Calculated properties

Calculations on CoRh2 (space group Cm) with r2SCAN (remark: metallic, and in good metals electrons carry most of the heat) yield a bulk over shear modulus of 2.18, a longitudinal sound speed of 5.89 km/s, a transverse sound speed of 3.14 km/s, a mean sound speed of 3.51 km/s, a Debye temperature of 444 K and a minimum lattice thermal conductivity of 1.2 W/(m K).
With r²SCAN+rVV10, we obtain for Si replacing P (Si_P) (site 1 of 6) in AsGa3In4P6 (space group R3m) (substituted fraction x = 1/18) a substitution energy of 1.54 eV.
Calculations on In replacing Cd (In_Cd) (site 3 of 3) in CdI2 (space group P-3m1) (substituted fraction x = 1/12) with r²SCAN+D3(BJ) yield a lattice constant a of 4.269 Å, a lattice constant c of 27.68 Å, a mean distance from the doped site to its 6 nearest neighbours of 3.099 Å and a change in volume per atom of 0.753 %.
Calculations on AgMgTe4Zn2 (space group Ama2) (lattice fixed to that of MgAgZn2Se4) with HSE06 yield a computed band gap of 0.00 eV.